With PET-OMat-S (machine-learned potential), we obtain for Hf<sub>2</sub>TaSi<sub>2</sub> in P4/mbm a unit-cell volume (10 atoms) of 172.9 Å³.